Simulation summary

With full matrix elements in PBEsol, on HSE06's bands, we obtain for NaHoTe$_2$ (R-3m) (carriers: electrons) an electron mobility from full matrix elements of 66 cm²/(V s).